Calculated properties

At the HSE level, CrO6Pb3 (Cmc2_1) shows a calculated least direct gap of 2.40 eV and a calculated band gap with spin-orbit coupling of 2.38 eV.
According to HSE, Cd3Co2CuS13TlZn7 (Cm) has a calculated least direct gap of 0.94 eV.